DFT results

Q: What does self-consistent phonons (a learned potential corrected by r2SCAN, on DFT's structure as the potential relaxed it when warm) give for La₂Sr₂N₃H (space group R3̄m, rhombohedral) (temperature: 300)?
A: The temperature above which the structure is dynamically stable by SCPH with a machine-learning potential corrected to r2SCAN is 410 K.